Calculated properties

r2SCAN meta-GGA predicts that Mg$_{5}$MnSe$_{6}$ (C2/m) has a calculated electronic band gap of 2.13 eV.